Formula; Symmetry; System; Method; Remark; Result
L10 NiCu; P4/mmm; at 600 K; DFT (r2SCAN); "metallic, and in good metals electrons carry most of the heat; the lattice part leaves out scattering by electrons, so may be too high"; "κ_lat 9.9 W m⁻¹ K⁻¹; isotopically pure lattice thermal conductivity 10 W m⁻¹ K⁻¹; phonon thermal conductivity κ_ph in grains of size 100 nm 9.0 W m⁻¹ K⁻¹; lattice thermal diffusivity 2.6 mm²/s; volumetric heat capacity at constant volume 3.73 MJ/(m³ K); heat-capacity-weighted relative anharmonic linewidth (% of phonon frequency) 2.6"
wurtzite ZnSe; P63mc; F on Se's site, in the growth that favours it most; r²SCAN with HSE06 band edges; -; defect formation enthalpy with the Fermi energy at midgap 1.21 eV
tetragonal Ag7Ni; I4/mmm; -; MACE-MPA-0 (machine-learned potential); -; bulk modulus B 90 GPa
CaMg5As4; P-3m1; -; PET-OMAD-S (machine-learned potential); -; "C44 31.39 GPa; polycrystalline Poisson's ratio ν (Hill average) 0.263; speed of sound (longitudinal, polycrystalline) 5.105 km s⁻¹; isotropic aggregate V_S 2.895 km s⁻¹; elastic Debye temperature θ_D 342.4 K"
orthorhombic AgNbRb2S4; Fddd; Ag vacancy, in the growth that favours it most; r²SCAN+rVV10 with HSE06 band edges; -; defect formation enthalpy with the Fermi energy at midgap 0.44 eV
monoclinic ordered AlP0.375As0.5Sb0.125; Pm; -; SCAN+rVV10; -; calculated band gap 0.88 eV
orthorhombic C4Si3; Imm2; B at the C position (site 6 of 8), 6.25% B; DFT (LDA); -; average DOS within approximately ±0.4 eV of the Fermi level 0.040 states/eV per atom
perovskite ErFeO3; -; -; r²SCAN+U; -; "B/G ratio 2.14; longitudinal sound velocity v_L 6.30 km s⁻¹; S-wave velocity V_S 3.38 km s⁻¹; Debye sound velocity v_D 3.78 km s⁻¹; Θ_D 504 K; κ_min 1.5 W m⁻¹ K⁻¹"
monoclinic Ag2InSc8; C2/m; -; DFT (r2SCAN); -; "main component V_zz of the EFG tensor at Ag 5.52 ×10²¹ V/m²; Ag-site field-gradient asymmetry parameter 0.95; main component V_zz of the EFG tensor at In -3.21 ×10²¹ V/m²; In-site field-gradient asymmetry parameter 0.98; magnitude of C_Q(In) 60.0 MHz; max. NQR freq. (In) 9.16 MHz"
orthorhombic Ag2Se4SnSr; I222; electron transport; r²SCAN + SOC; The undoped crystal's own electrons and holes change the coefficient by 10 μV/K or more up to 10¹⁹ per cm³ at 600 K and up to 10¹⁹ at 900 K, and the second set's often at heavier doping and lower temperature too. Those values hang on the gap, and on giving electrons and holes the same relaxation time. r2SCAN usually makes a gap too narrow. HSE06 gives these bands a gap of 0.62 eV; "maximum power factor per unit relaxation time (PF/τ) at 300 K 11 ×10¹⁰ W/(m K² s); maximum power factor per unit relaxation time (PF/τ) at 600 K 19 ×10¹⁰ W/(m K² s); maximum power factor per unit relaxation time (PF/τ) at 900 K 23 ×10¹⁰ W/(m K² s)"
Nb2PdSe2S4; C2/m; -; r²SCAN + SOC; The undoped crystal's own electrons and holes change the coefficient by 10 μV/K or more up to 10²¹ per cm³ at 300 K, up to 10²¹ at 600 K and up to 10²¹ at 900 K, and the second set's often at heavier doping and lower temperature too. Those values, of which some even have their sign reversed, hang on the overlap, and on giving electrons and holes the same relaxation time. r2SCAN can close a real gap; thermopower of the undoped material at 300 K assuming DOS-proportional scattering -19 μV/K
trigonal F6NpRbTl; P-31c; -; r²SCAN shifted to the HSE06 gap; -; "absorption threshold for vertical transitions at α = 1 μm⁻¹ 6.37 eV; calculated excess of the optical onset over the energy gap 2.23 eV; absorption threshold for vertical transitions at α = 10 μm⁻¹ 6.66 eV; direct absorption coefficient at 589 nm 0.00 per μm; ideal solar conversion efficiency of a 0.5 micron thick PV cell without phonon-assisted absorption 0.0 %"
tetragonal AgAl3Cu; I4mm; (110) slab, 4.0 Å film; mBEEF; -; work function Φ 4.47 eV
MnGa2TeS3; P1; -; r²SCAN and HSE06; -; ε_s 8.9
orthorhombic Ir5Ru3; Cmmm; -; DFT (r2SCAN); -; g(E_F) 0.95 per eV per atom
monoclinic CdCu2GeS3Te; Cm; Li at the Cd position; r²SCAN with HSE06 band edges; -; "(-1/0) level relative to the valence band maximum 0.05 eV; (-1/0) level's depth below the conduction band minimum 1.15 eV"
hexagonal CuHoIn; P-62m; -; DFT (r2SCAN); -; "unscreened intraband plasma energy 3.81 eV; minimum Drude plasma frequency over polarization directions 2.51 eV; position of the lowest plasmon resonance 13.42 eV; Q_LSP (−ε′/ε″) at 633 nm 0.04; percentage of solar radiation absorbed by an opaque slab 43 %; T_lum (film thickness 10 nm) 25 %"
monoclinic Ba3O9VZr2; C2/m; at 600 K; r²SCAN+U; -; "median mean free path of heat-carrying phonons 4.2 nm; median velocity of the phonons responsible for heat conduction 2.9 km s⁻¹; median relaxation time of heat-carrying phonons 2.1 ps"
TbCo3Ga2; P6/mmm; -; DFT (r2SCAN); -; "shear modulus μ 58.6 GPa; Young's modulus 153 GPa; Poisson ratio 0.31; crystal density 8.90 g/cc; bulk modulus 133 GPa; universal elastic anisotropy index 0.05"
hexagonal BaO3Pd; P63mc; +1.2% uniaxial strain along [11-20]; DFT (PBEsol); -; atomic volume 14.9 A^3/atom
WV2; Fd-3m; -; DFT (PBEsol); -; "polycrystalline Poisson's ratio ν (Hill average) 0.323; speed of sound (longitudinal, polycrystalline) 5.797 km s⁻¹; isotropic aggregate V_S 2.962 km s⁻¹; elastic Debye temperature θ_D 411.7 K"
tetragonal PtRuW; P4/nmm; -; PBEsol+DMFT; -; "maximum PM-phase persistent d-shell moment 0.146 Bohr magnetons; maximum instantaneous local moment of a d shell 1.589 Bohr magnetons; m*/m_band 1.126"
rhombohedral AlAs7GaIn5; R3m; -; DFT (PBEsol); -; atomic volume 21.4 A^3/atom
hexagonal MgNi6Si6; P6/mmm; -; DFT (r2SCAN); -; incompressibility 178 GPa